{"compound": "melt-quenched amorphous Si33S67", "method": "r2SCAN+rVV10", "remark": "a learned potential made the glass", "phonon entropy Sph (T = 300 K) [k_B per atom]": 3.09, "vibrational zero-point energy [meV/atom]": 55.6}
{"compound": "amorphous Si49Te51", "method": "r2SCAN+rVV10", "remark": "a learned potential made the glass", "phonon entropy Sph (T = 300 K) [k_B per atom]": 4.31, "vibrational zero-point energy [meV/atom]": 37.8}
{"compound": "melt-quenched amorphous 79Al2O3–21Nb2O5 (mol%)", "method": "r2SCAN+rVV10", "remark": "a learned potential made the glass", "phonon entropy Sph (T = 300 K) [k_B per atom]": 1.72, "vibrational zero-point energy [meV/atom]": 86.5}
{"compound": "melt-quenched amorphous 68.2ZrO2–17.6La2O3–14.1SiO2 (mol%)", "method": "r2SCAN+rVV10", "remark": "a learned potential made the glass", "phonon entropy Sph (T = 300 K) [k_B per atom]": 2.44, "vibrational zero-point energy [meV/atom]": 67.4}
{"compound": "amorphous Al56Zr26Hf18 oxynitride with 50% N", "method": "r2SCAN+rVV10", "remark": "a learned potential made the glass", "phonon entropy Sph (T = 300 K) [k_B per atom]": 1.92, "vibrational zero-point energy [meV/atom]": 81.2}
{"compound": "a-Co49Fe23Ta15Nb13", "method": "r2SCAN", "remark": "a learned potential made the glass; some cells are partly ordered", "phonon entropy Sph (T = 300 K) [k_B per atom]": 3.90, "vibrational zero-point energy [meV/atom]": 33.0}
{"compound": "a-Fe73Ni14P13", "method": "r2SCAN", "remark": "a learned potential made the glass", "phonon entropy Sph (T = 300 K) [k_B per atom]": 3.50, "vibrational zero-point energy [meV/atom]": 38.4}
{"compound": "melt-quenched amorphous Si0.91Mg0.09O0.588N0.882", "method": "r2SCAN+rVV10", "remark": "a learned potential made the glass", "phonon entropy Sph (T = 300 K) [k_B per atom]": 1.38, "vibrational zero-point energy [meV/atom]": 107}
{"compound": "amorphous C60B18N17H5 at 2.467 g/cm³", "method": "r2SCAN+rVV10", "remark": "a learned potential made the glass", "phonon entropy Sph (T = 300 K) [k_B per atom]": 0.690, "vibrational zero-point energy [meV/atom]": 164}
{"compound": "melt-quenched amorphous 90.5Al2O3–9.5ZrO2 (mol%)", "method": "r2SCAN+rVV10", "remark": "a learned potential made the glass", "phonon entropy Sph (T = 300 K) [k_B per atom]": 1.58, "vibrational zero-point energy [meV/atom]": 90.2}
{"compound": "melt-quenched amorphous 61SiO2–39SrO (mol%)", "method": "r2SCAN+rVV10", "remark": "a learned potential made the glass", "phonon entropy Sph (T = 300 K) [k_B per atom]": 2.21, "vibrational zero-point energy [meV/atom]": 86.5}
{"compound": "melt-quenched amorphous 61Al2O3-39B2O3 (mol%)", "method": "r2SCAN+rVV10", "remark": "a learned potential made the glass", "phonon entropy Sph (T = 300 K) [k_B per atom]": 1.53, "vibrational zero-point energy [meV/atom]": 107}
{"compound": "melt-quenched amorphous 78.7HfO2–12.4Y2O3–9SrO (mol%)", "method": "r2SCAN+rVV10", "remark": "a learned potential made the glass", "phonon entropy Sph (T = 300 K) [k_B per atom]": 2.56, "vibrational zero-point energy [meV/atom]": 64.1}
{"compound": "melt-quenched amorphous 29TiO2-71TeO2 (mol%)", "method": "r2SCAN+rVV10", "remark": "a learned potential made the glass", "phonon entropy Sph (T = 300 K) [k_B per atom]": 2.66, "vibrational zero-point energy [meV/atom]": 65.3}
{"compound": "melt-quenched amorphous As50Sn15Te35", "method": "r2SCAN+rVV10", "remark": "a learned potential made the glass", "phonon entropy Sph (T = 300 K) [k_B per atom]": 5.41, "vibrational zero-point energy [meV/atom]": 22.0}
{"compound": "a-Fe75B20W5", "method": "r2SCAN", "remark": "a learned potential made the glass", "phonon entropy Sph (T = 300 K) [k_B per atom]": 3.02, "vibrational zero-point energy [meV/atom]": 48.8}